First-principles data

Calculations on Ni2AuCuCo (P4mm) with hybrid DFT (HSE06) (remark: doubtful: the cell isn't fully relaxed) yield a volume of the unit cell of 132.6 Å³ and a number of atoms in the cell of 10.